Computed values

DFT (r2SCAN) run on CaPaNi2P2 (P-3m1) finished: states at the Fermi level = 0.56 per eV per atom
DFT (r2SCAN) run on CeFe2Si2 (I4/mmm) finished: states at the Fermi level = 0.53 per eV per atom
DFT (r2SCAN) run on Pt5CdGe (P4/mmm) finished: states at the Fermi level = 0.62 per eV per atom
DFT (r2SCAN) run on Sr2PdAg3Sn4 (P-4m2) finished: states at the Fermi level = 0.45 per eV per atom